Simulation summary

According to DFT-HSE06, EuPS3 [P21/c] has a calculated min. direct gap of 2.77 eV.

According to r2SCAN with hybrid band edges, gallium nitride (0001) covered by hafnium oxide (remark: a learned potential made the glass; this method failed its lab check) has a valence-band offset ΔE_v (barrier for holes from GaN into HfO2) of 0.92 eV and a CBM of HfO2 above the VBM of GaN of 5.10 eV. Experimentally, the interface of GaN with HfO2 has a valence band offset of 0.3 eV (in size).

According to DFT-r2SCAN, Ba2Ga5Sn3 [P-4m2] has a 5p-projected electron count per Ba site in the occupied bands of 5.9, an occupied Ba 5p band center relative to the Fermi level of -14.34 eV, a 4s-projected electron count per Ga site in the occupied bands of 1.3, an occupied Ga 4s band center relative to the Fermi level of -6.15 eV, a 4p-projected electron count per Ga site in the occupied bands of 2.2 and an occupied Ga 4p band center relative to the Fermi level of -3.23 eV.

At the r2SCAN with HSE06's shift level, a-Ta13.7Si7.9Zr6Al4.1O68.3 (remark: a learned potential made the glass) shows a calculated E_Tauc of 4.939 eV and a refractive index (633 nm) of 1.898.

At the DFT-r2SCAN level, ThCo2Sn2 [P4/nmm] shows a highest magnetic moment on any atom of 1.35 μ_B, a saturation magnetization of 0.00 T and a spin polarization ratio at the Fermi energy (absolute value) of 0.00 %.

At the DFT-r2SCAN level, MgZrN2 [Pnma, orthorhombic] (T = 600 K) shows a median MFP of heat-carrying phonons of 59 nm, a median phonon group velocity (heat-carrying modes) of 4.1 km s⁻¹ and a κ-weighted median phonon relaxation time of 10 ps.

At the r2SCAN+rVV10 level, Cs6K3AlSb4 [P63/mmc, hexagonal] (T = 300 K) shows a median MFP of heat-carrying phonons of 15 nm, a median phonon group velocity (heat-carrying modes) of 1.4 km s⁻¹ and a κ-weighted median phonon relaxation time of 8.7 ps.

According to r2SCAN shifted to the HSE06 gap, terbium orthoborate (TbBO3) [Ama2, orthorhombic] has an index of refraction for a-polarized light (589 nm) of 1.84, a refractive index n_b at 589 nm of 1.74 and a refractive index along the c axis at 589 nm of 1.77.

At the PET-OMAD-S (machine-learned potential) level, MgHg2Zn2S5 [C2221, orthorhombic] shows a cell volume per atom of 22.2 Å3/atom.

According to r2SCAN0, perovskite samarium chromite (remark: 4f moments left out) has a local spin moment on Cr of 2.42 μ_B.

At the DFT-r2SCAN level, LaO2 [P-1, triclinic] shows a ⟨q_Bader⟩(La) of 2.12 e and a ⟨q_Bader⟩(O) of -1.06 e.

According to PET-OMat-S (machine-learned potential), Ti2PdZn [I4/mmm, tetragonal] has a heat of formation of -0.35 eV atom⁻¹.

According to DFT-PBEsol, Ba2IrZnN [P4/mmm] (+2% uniaxial strain along [110]) has a frequency of the lowest Γ-point optical mode (negative values denote imaginary frequencies) of 14.58 cm⁻¹.

According to DFT-r2SCAN, LaZn2Ge2 [P4/nmm, tetragonal] has a second-order elastic constant C11 of 107 GPa, a second-order elastic constant C12 of 65.1 GPa, a second-order elastic constant C13 of 59.1 GPa, a second-order elastic constant C33 of 130 GPa, a second-order elastic constant C44 of 51.6 GPa and a second-order elastic constant C66 of 30.3 GPa.

At the DFT-r2SCAN level, the (010) surface of TbVB4 [Pbam, orthorhombic] (outermost layer 2 B, subsurface Tb) shows an E_vac − E_F of 4.12 eV.

At the DFT-r2SCAN level, Ce2(CN2)NCl [Cmmm, orthorhombic] (T = 300 K) shows a 50% quantile of the κ_L-weighted phonon frequency distribution of 58 cm⁻¹ and a 90% quantile of the κ_L-weighted phonon frequency distribution of 157 cm⁻¹.

According to r2SCAN+rVV10, Ba4Bi2O [I4mm, tetragonal] has a cell volume per atom of 37.1 Å3/atom.

At the TASK level, Sr3NiO4 [Pm-3m, cubic] (at the lattice parameters of Sr3PbO4) (remark: doubtful) shows a conduction-band effective mass of 1.49 m₀.

At the DFT-r2SCAN level, MnPt2Zn [I4/mmm, tetragonal] shows a 400–700 nm absorption cross section per volume of a sphere in water in the small-particle limit of 11 μm²/μm³ and a 700–1350 nm absorption cross section per volume of a sphere in water in the small-particle limit of 3.3 μm²/μm³.

According to DFT-r2SCAN, Pb3O5 [Cmce, orthorhombic] has an electron effective mass m_n* (density of states) of 2.6 m₀, an effective density of states for electrons at room temperature of 1e+20 cm^-3, a CB1–CB2 separation of 0.19 eV, an effective hole mass of 8.5 m₀, a DOS effective mass m*_DOS (holes) of 6.6 m₀ and a VB effective density of states at room temperature of 4.3e+20 cm^-3.

At the DFT-r2SCAN level, YNiGe2 [Cmcm, orthorhombic] shows a plasma energy ħω_p of 4.51 eV, a root-mean-square Fermi velocity of 5.82 ×10⁵ m/s, a ρ_0 × λ of 15.4 ×10⁻¹⁶ Ω m², a min. plasma freq. of 3.54 eV, a maximum plasma energy ħω_p of 4.99 eV and a ρ_0λ along the best axis of 13.0 ×10⁻¹⁶ Ω m².

At the DFT-r2SCAN level, Cr3Ge [Pm-3n] (-4.5% biaxial strain in the (111) plane, other dimensions held) shows an avg. NN distance r_NN of 2.265 angstrom, a smallest first-neighbour distance of chromium of 2.206 angstrom and a distance from chromium to the furthest atom in its first coordination sphere of 2.776 angstrom.

At the r2SCAN+rVV10 shifted to the HSE06 gap level, Rb4VTe4 [P42/nmc, tetragonal] shows a long-wavelength refractive index of 2.12, an electronic part of the relative permittivity (ε_el) of 4.50, a refractive index at a wavelength of 589 nm of 2.69, a birefringence in the long-wavelength limit of 0.005, a Δn(589 nm) of 0.446 and a direct optical absorption onset E_onset at 1 μm⁻¹ of 1.61 eV.

According to r2SCAN+U shifted to the HSE06 gap, CuFe5(PO4)6 [R3] has an ordinary index n_o at 589 nm (E ⊥ c) of 2.50 and a refractive index along the c axis at 589 nm of 2.61.

According to linear response in r2SCAN, Sc5Se7 [C2/m, monoclinic] has an electron-phonon interaction constant λ of 0.24.

According to DFT-PBEsol, the (11-20) surface of Ti3N2 [R-3c, rhombohedral] has an E_vac − E_F of 3.26 eV.

At the DFT-r2SCAN level, AgCu(SO4)2 [R-3, rhombohedral] shows an electron effective mass m_n* (density of states) of 5.0 m₀, an effective density of states for electrons at room temperature of 2.8e+20 cm^-3, a gap to the next-higher conduction band in the same spin channel of 0.06 eV, an opposite-spin CB edge relative to the overall CB minimum of 3.65 eV, an effective hole mass of 4.3 m₀ and a DOS effective mass m*_DOS (holes) of 7.3 m₀.

At the DFT-r2SCAN level, Mo3Zn3C [Fd-3m, cubic] shows an average atomic basin volume of molybdenum from Bader analysis of 14.5 Å^3, an average atomic basin volume of zinc from Bader analysis of 12.5 Å^3 and an average atomic basin volume of carbon from Bader analysis of 9.4 Å^3.

At the DFT-r2SCAN level, Pt2Al3 [P-3m1, trigonal] shows a phonon cutoff energy of 50 meV.

According to r2SCAN+U, ZnMnTi2O6 [R3, rhombohedral] has a magnetic moment of 0.00 Bohr magnetons per atom.

At the DFT-r2SCAN level, LaYFe2Ge4 [Pm, monoclinic] shows a second-order elastic constant C46 of -0.2 GPa.

According to DFT-r2SCAN, La2Ir4Sb3As [P-4m2, tetragonal] has an ε″ (interband, 0.5 eV) of 51, an ε″ (interband, 0.75 eV) of 19, an ε″ (interband, 1 eV) of 19, an ε″ (interband, 1.25 eV) of 21, an ε″ (interband, 1.5 eV) of 20 and an ε″ (interband, 2 eV) of 16.